First-principles data

tetragonal RuAl8 [I4/mmm], (110) surface, 11.9 Å film by PBEsol+DMFT => electronic heat capacity coefficient γ 11.646 mJ/(mol K²)
Cr3B7O13Cl [F-43c] by r2SCAN+U => vibrational entropy (50 K) 17 J/(mol K), vibrational entropy (100 K) 62 J/(mol K), vibrational entropy (200 K) 170 J/(mol K), vibrational entropy (298 K) 278 J/(mol K), vibrational entropy (600 K) 566 J/(mol K), vibrational entropy (1000 K) 833 J/(mol K)